Simulation summary

According to r2SCAN meta-GGA, BaLaON (space group Pca21) has a refractive indices for light polarised (along a) of 2.249, a refractive indices for light polarised (along b) of 2.185 and a refractive indices for light polarised (along c) of 2.235. At the r2SCAN meta-GGA level, orthorhombic Y2SiP4O15 (space group P21212) shows a refractive indices for light polarised (along a) of 1.571, a refractive indices for light polarised (along b) of 1.585 and a refractive indices for light polarised (along c) of 1.597. According to r2SCAN and r2SCAN+rVV10, SbSeS5 (space group P1) has a refractive indices for light polarised (at θ = 80° from z and φ = −129° from x) of 2.250, a refractive indices for light polarised (at θ = 17° from z and φ = 105° from x) of 2.432 and a refractive indices for light polarised (at θ = 76° from z and φ = −37° from x) of 2.516. At the r2SCAN meta-GGA level, rhombohedral W2Zn2SrBa3O12 (space group R3m) shows a refractive indices for light polarised (across c) of 2.126 and a refractive indices for light polarised (along c) of 2.125.